Q: What does r2SCAN meta-GGA give for V_{O}-mediated C_{O} diffusion in rock-salt magnesium oxide in Fm3̄m, cubic (2- charge state)?
A: The migration barrier for 3D percolation is 4.68 eV and the highest TS energy among impurity hops is 4.68 eV.